DFT results

crystal, space group, method, remark, result
MgFe2Ir4Be, No. 141, r2SCAN, -, magnetic moment 8.29 μB/formula unit
Ca2C3, C2/m, r2SCAN, -, magnetic moment 0.00 μB per formula unit
La3Ni2, No. 12, r2SCAN, -, total magnetic moment 0.33 μB per formula unit
GaAlAs2, No. 33, r2SCAN+rVV10, -, total magnetic moment per formula unit 0.00 μB
K2BiVO6, Pnma, r2SCAN, -, magnetic moment 0.00 μB/formula unit
Fe6GaGe, Fm-3m, r2SCAN, -, net magnetic moment 15.0 μB per formula unit
TaMoCo3Al3, No. 25, r2SCAN, another spin order may be lower, net moment 4.47 μB per formula unit
Ni2ZrS4, I41/a, r2SCAN+rVV10, -, magnetic moment 0.00 μB per formula unit
SrCaMn4N4, No. 164, r2SCAN+rVV10, -, total spin moment per formula unit 0.00 μB
KMgP, No. 129, r2SCAN+rVV10, -, magnetic moment 0.00 μB per formula unit
HfMoTi2O8, Cmmm, PBEsol, another spin order may be lower, magnetic moment per formula unit 1.99 μB
ZrFe2Si2, I4/mmm, PBEsol, -, magnetic moment 0.00 μB per formula unit
lead(IV) iodide, No. 121, optB86b-vdW, -, total spin moment 0.00 μB/formula unit
4Hb-tantalum diselenide, -, r2SCAN, the magnetic order is undecided, total spin moment 0.31 μB per formula unit
V3CrPt12, No. 123, r2SCAN, -, net moment 6.96 μB/formula unit
Si2ON2, Pbcn, r2SCAN, -, magnetic moment 0.00 μB/formula unit